Mg3NTe2 (P21/m)
functional: r²SCAN+rVV10
unit cell volume (Z = 8): 1099 Å³

rhombohedral Li$_{3}$W$_{2}$N$_{4}$ (R-3m)
functional: DFT-r2SCAN
unit cell volume (hexagonal axes): 283.0 Å³
number of atoms in the cell: 27

orthorhombic YAl$_{2}$GaN$_{4}$ (Pmm2)
functional: PET-OMAD-S (machine-learned potential)
unit cell volume (Z = 1): 98.16 Å³
volume per atom: 12.27 Å³

Pb6Sn2Te5S3 (Cm)
functional: PET-MAD-S 1.6 (machine-learned potential)
unit cell volume: 1040 Å³
number of atoms in the cell: 32

monoclinic CuAg$_{2}$TeS$_{3}$Cl (Cm)
functional: AM05
unit cell volume: 367.1 Å³
number of formula units Z: 2
volume per atom: 22.95 Å³

orthorhombic InGaS$_{2}$Se (Cmc2$_{1}$)
functional: r²SCAN+D3(BJ)
unit cell volume: 466.6 Å³
number of atoms in the cell: 20

K2LaO(AsO4) (Ima2)
functional: DFT-r2SCAN
unit cell volume: 596.5 Å³
number of formula units Z: 4

orthorhombic In$_{3}$AlN$_{4}$ (Cmmm)
functional: PET-MAD-S 1.6 (machine-learned potential)
unit cell volume: 184.7 Å³
number of formula units Z: 2

Y3Co3In (Cmcm)
functional: MACE-MPA-0 (machine-learned potential)
unit cell volume (Z = 4): 565.4 Å³

tetragonal ordered Hf$_{0.25}$Zr$_{0.75}$O$_{2}$ (P4/mmm)
functional: DFT-PBEsol
unit cell volume (12 atoms): 129.2 Å³

tetragonal WAlBi (I4mm)
functional: PET-MAD-S 1.6 (machine-learned potential)
unit cell volume (Z = 2): 112.0 Å³
volume per atom: 18.67 Å³

trigonal Li$_{2}$TeF$_{6}$ (P312)
functional: DFT-HSE06
unit cell volume (9 atoms): 110.1 Å³